Computed values

ZnCrO3 (C2/c, #15) | HSE | calculated band-gap energy 1.72 eV
TmIn (Pm-3m, #221) | r²SCAN | density of states at the Fermi energy 0.50 per eV per atom
SrCaMg6 (Amm2) | r²SCAN | interband imaginary permittivity ε″ at 0.5 eV 124 | interband imaginary permittivity ε″ at 0.75 eV 56 | interband imaginary permittivity ε″ at 1 eV 30 | interband imaginary permittivity ε″ at 1.25 eV 23 | interband imaginary permittivity ε″ at 1.5 eV 15 | interband imaginary permittivity ε″ at 2 eV 7.2
CdMoN2 (P63mc, #186), -1.5% [0001] uniaxial strain | WC | electronic DOS in a window of about ±0.2 eV centered on the Fermi energy 0.138 states/eV per atom
ordered HgGe0.5Si0.5As2 (I-4, #82) | r2SCAN+rVV10 | cell volume per atom 24.4 Å3/atom
Cu2CdHfSe2Te2 (Fmm2, #42), same cell size and shape as Cu2CdTiSe2Te2 | GGA-PBEsol (remark: doubtful) | harmonic mean of the directional hole effective masses 0.481 m₀
orthorhombic molybdenum(VI) oxide, tantalum at the molybdenum position (Ta_Mo) | r2SCAN+rVV10 with HSE06 band edges (remark: further charges may be stable) | full width at half maximum of the emission band at 300 K for electron capture at charge 0 0.67 eV
I4/mmm Ca2ZnN2(001) on P41212 SiO2(001) | r2SCAN+rVV10 with HSE06 band edges | valence band offset (Ca2ZnN2 relative to SiO2) 3.85 eV | conduction band offset (Ca2ZnN2 relative to SiO2) -2.11 eV